Computed values

crystal & symmetry & theory & result \\
\hline
triclinic CaPa(PO$_{4}$)$_{2}$ & P$\bar{1}$ & r2SCAN & average partial charge on calcium by Bader partitioning 1.68 e; average partial charge on protactinium by Bader partitioning 2.85 e; average partial charge on phosphorus by Bader partitioning 3.88 e; average partial charge on oxygen by Bader partitioning -1.54 e \\
orthorhombic Mn$_{2}$CoIn & Imm2 & PBEsol & bulk resistivity at room temperature 98.0 uOhm cm \\
HfTiO4 & P1 & r2SCAN & F$_{vib}$(50 K) 70 meV atom⁻¹; F$_{vib}$(100 K) 68 meV atom⁻¹; F$_{vib}$(200 K) 60 meV atom⁻¹; F$_{vib}$(298 K) 45 meV atom⁻¹; F$_{vib}$(600 K) -37 meV atom⁻¹; F$_{vib}$(1000 K) -200 meV atom⁻¹ \\
monoclinic CsCu$_{2}$ICl$_{2}$ & P2$_{1}$/m & r2SCAN+rVV10 & rigidity modulus 7.5 GPa; modulus of elasticity in tension 20.0 GPa; Poisson's ratio (μ) 0.33; D$_{calc}$ 4.61 g/cm3; hydrostatic bulk modulus 18.0 GPa; Ranganathan–Ostoja-Starzewski anisotropy index 2.1 \\